DFT results

β-Al0.25Ga1.75O3/β-Al1.5In0.5O3 on β-Al0.75Ga1.25O3(001) | a dielectric-dependent hybrid + spin-orbit coupling (remark: this method failed a lab check: barrier for holes) | valence band offset ΔEv (positive if lower in β-Al₁.₅In₀.₅O₃) 0.215 eV